Computed values

Zn2GaNO2 in Cmc21 was studied in PBE0, where its volume per atom equals 12 Å^3/atom.